| Compound | Space group | System | Functional | Remark | Result | observed |
|---|---|---|---|---|---|---|
| Zr3NbGa2C2 | #156 | - | HSE06 hybrid DFT | doubtful: it includes the strain energy of another functional's geometry | E_form -0.82 eV atom⁻¹ | - |
| ZrTi3Sb2P2 | #156 | - | r2SCAN meta-GGA | - | G-modulus 74.8 GPa; E 186 GPa; transverse contraction ratio 0.24; density ρ 5.96 g/cc; bulk modulus B 120 GPa; elastic anisotropy index Aᵁ 0.66 | - |
| Ca12MgAg5 | #71 | - | r2SCAN meta-GGA | - | ħω_p 2.67 eV; root mean square (RMS) electron velocity on the Fermi surface 3.20 ×10⁵ m/s; figure of merit ρ0λ 24.3 ×10⁻¹⁶ Ω m²; lowest Drude plasma frequency 2.55 eV; maximum plasma frequency 2.81 eV; resistivity–mean free path product along the best axis 23.1 ×10⁻¹⁶ Ω m² | - |
| Ca2Cu3O5 | #65 | 300 K | r2SCAN meta-GGA | - | cubic anharmonic force as a percentage of the harmonic force at classical thermal displacements 18; Γ_4ph as a percentage of Γ_total for heat-carrying phonons 15; percentage contribution of tunneling to thermal conductivity 11 | - |
| Pt3RhCu2Al6 | #107 | - | r²SCAN+D3(BJ) | - | atomic volume 13.5 Å³ per atom | - |
| U2ZrSe6 | #12 | - | r²SCAN+rVV10 | - | convex hull distance ΔE_hull 58 meV/atom; atomisation energy per atom 5.28 eV atom⁻¹; density ρ 6.60 g/cc | - |
| ordered Pd2Sb0.5P0.5 | #36 | - | r2SCAN meta-GGA | - | imaginary dielectric function ε2 (interband only) at 3 eV 12; imaginary dielectric function ε2 (interband only) at 5 eV 6.7 | - |
| TlCuFeSe2 | #119 | - | r2SCAN meta-GGA | - | in-plane (ab) hole effective mass 1.3 m₀; c-axis hole mass mh,c 4.0 m₀ | - |
| Co2CrGa | Fm-3m | double counting: fixed, kelvin: 600 | PBEsol+DMFT at 600 K with a fixed double counting, paramagnetic | - | calculated paramagnetic-phase band gap from dynamical mean-field theory 0.0 eV; long-lived local magnetic moment (DMFT) 2.50 μ_B; DMFT local moment μ_loc (instantaneous) 3 μ_B | - |
| Ag5Al7 | Pm | - | r2SCAN meta-GGA | - | atomic volume 16.4 Å³ per atom | - |
| BaPt6B4 | #164 | - | r2SCAN meta-GGA | - | average volume of barium atoms by Bader partitioning 25.5 Å³; average volume of platinum atoms by Bader partitioning 20.4 Å³; average volume of boron atoms by Bader partitioning 6.9 Å³ | - |
| Ag2HgI4 | I-4 | - | r²SCAN and r²SCAN+rVV10 | - | max. EO coefficient rij 14.5 pm/V; largest product of the cubed refractive index and the Pockels coefficient 173 pm/V; maximum n³r/ε with ε along the applied field 19.4 pm/V | - |
| Zr6PtPd | #200 | - | HSE12s | - | atomic volume 20.3 Å³ per atom | - |
| BaCa6V4O17 | #166 | - | r2SCAN meta-GGA | - | frequency of the most intense IR-active phonon 828 cm^-1; IR intensity of the most intense mode 5365 km/mol; total integrated IR intensity 19888 km/mol; maximum polar-mode LO frequency ωLO 947 cm^-1 | - |
| ZnVO3 | #2 | - | r²SCAN+U | - | hole band mass in a direction inclined at 16° to [100] 3.0 m₀; hole effective mass along a direction 17° from [1−10] 9.8 m₀ | - |
| Gd3Pt2Si4 | #12 | - | r2SCAN meta-GGA | - | ħω_p 2.71 eV; root mean square (RMS) electron velocity on the Fermi surface 3.70 ×10⁵ m/s; figure of merit ρ0λ 27.1 ×10⁻¹⁶ Ω m²; lowest Drude plasma frequency 2.04 eV; maximum plasma frequency 3.18 eV; resistivity–mean free path product along the best axis 20.1 ×10⁻¹⁶ Ω m² | - |
| Fe2PtCu | #65 | - | r2SCAN meta-GGA | - | optical dielectric constant (real part, 633 nm) -5.9; imaginary part of the dielectric constant at a wavelength of 633 nm 22 | - |
| CrPd12Zn3 | P4/mmm | - | r2SCAN meta-GGA | - | 3d-projected local density of states at the Fermi level per eV per chromium atom 1.18; 4d-projected local density of states at the Fermi level per eV per palladium atom 1.09; 3d-projected local density of states at the Fermi level per eV per zinc atom 0.013 | - |
| LaZrZn4 | P6/mmm | - | r2SCAN meta-GGA | metallic, and in good metals electrons carry most of the heat | ratio of bulk modulus to shear modulus 1.64; longitudinal wave velocity 4.68 km s⁻¹; S-wave velocity VS 2.71 km s⁻¹; average elastic wave velocity vm 3.01 km s⁻¹; ΘD 329 K; theoretical minimum κL 0.76 W/m·K | - |
| Pt4Sn | #15 | point defect Pt_Sn⁰, 30-atom supercell, Pt-rich conditions | DFT-LDA | doubtful: it includes the strain energy of another functional's geometry | defect formation energy 1.07 eV | - |
| Bi2S2Te | I4/mmm | - | PET-OMAD-S (machine-learned potential) | - | E_form -0.17 eV atom⁻¹ | - |
| Cs3(B12H12)Cl | #166 | - | r2SCAN meta-GGA | - | density of states effective mass for electrons 0.44 m₀; effective density of states for electrons at T = 300 K 7.2e+18 per cm³; energy separation to the next conduction band 0.36 eV; effective mass of holes 3.7 m₀; mdh* 14 m₀; effective density of states at the valence band edge at 300 K 1.3e+21 per cm³ | - |
| HfTa5Mn6 | #65 | - | r2SCAN meta-GGA | - | imaginary dielectric function ε2 (interband only) at 0.5 eV 5.0; imaginary dielectric function ε2 (interband only) at 0.75 eV 8.8; imaginary dielectric function ε2 (interband only) at 1 eV 10; imaginary dielectric function ε2 (interband only) at 1.25 eV 12; imaginary dielectric function ε2 (interband only) at 1.5 eV 21; imaginary dielectric function ε2 (interband only) at 2 eV 34 | - |
| K2AgSb | #63 | - | HSE06 + SOC | - | S (undoped, τ ∝ 1/DOS, 900 K) -934 uV/K | - |
| La2IrGe2 | #12 | - | r2SCAN meta-GGA | - | C44 33.6 GPa; C55 24.5 GPa; C66 33.1 GPa; C15 -2.7 GPa; C25 12.9 GPa; C35 14.0 GPa | - |
| HfZrS | #12 | - | r2SCAN meta-GGA | - | optical reflectivity R at 450 nm 46 %; optical reflectivity R at 550 nm 49 %; optical reflectivity R at 633 nm 48 %; optical reflectivity R at 650 nm 48 % | - |
| Rb4H2ClF | #10 | - | r²SCAN+rVV10 | - | convex hull distance ΔE_hull 36 meV/atom; atomisation energy per atom 2.68 eV atom⁻¹; density ρ 3.01 g/cc | - |
| Zr2Mn3Ru | #194 | - | r2SCAN meta-GGA | - | unsigned quadrupole coupling constant (QCC) of Mn 18.6 MHz; highest pure quadrupole resonance frequency of manganese 5.30 MHz; EFG Vzz (Ru) -1.62 ×10²¹ V/m²; (Vxx − Vyy)/Vzz at the Ru site 0.09; unsigned quadrupole coupling constant (QCC) of Ru 18.0 MHz; highest pure quadrupole resonance frequency of ruthenium 5.39 MHz | - |
| VMnFeGa | #216 | +3.6% uniaxial deformation along [111] | rVV10 | - | density of states N(E) averaged over approximately EF ± 0.2 eV 0.715 states/eV per atom; average Fermi velocity 1.808 10⁵ m/s; near-EF spin polarization -86.13 %; max. atomic spin moment ms 0.887 μ_B; MAE (positive for easy axis) 0.007 meV/atom; magnetocrystalline anisotropy energy density (positive for an easy axis) 0.088 MJ/m³ | - |
| Ba2AuI3 | P21/m | - | r²SCANh | - | calculated bandgap 2.30 eV | - |
| wurtzite ZnS | - | - | revPBE | - | E_form -0.78 eV atom⁻¹ | ZnS (sphalerite, F-43m): formation enthalpy = -201 kJ/mol (298 K) |
| SrZnO2 | #62 | under 4 GPa | PET-MAD-S 1.6+D3(BJ) (machine-learned potential) | - | min. optical phonon freq. at Γ (imag. as negative) 37.33 cm^-1 | - |